MgNbTe2Cl (space group No. 156) | HSE06+D3 | volume of the conventional unit cell: 113.8 Å³ | number of formula units Z: 1 | volume per atom: 22.75 Å³
YPtSb (yttrium platinum antimonide) (space group No. 216) | MS2 | volume of the conventional unit cell: 280.8 Å³ | number of formula units Z: 4 | volume per atom: 23.40 Å³
post-perovskite magnesium metagermanate (space group No. 63) | CHGNet 0.3.0 (machine-learned potential) | volume of the conventional unit cell: 190.2 Å³ | number of atoms in the cell: 20 | volume per atom: 9.512 Å³
La2Au3Ga (space group Pmm2) | HSE06 hybrid DFT | volume of the conventional unit cell (6 atoms): 144.1 Å³